Simulation summary

Task: estimate the optB86b-vdW result for PbSnSe2 (space group Amm2).
Answer: harmonic mean of the directional hole effective masses 0.161 m₀